Calculations on CaAu4In2 (space group I4/mmm) with PET-MAD-S 1.6 (machine-learned potential) yield a cell volume V (14 atoms) of 290.7 Å³.